Computed values

* Rb2Cu4Cm4S9 (space group C2/m): DFT-r2SCAN total magnetic moment 0.00 μB per formula unit
* BaPtCm2O5 (space group P4/mbm): DFT-r2SCAN total magnetic moment 0.00 μB per formula unit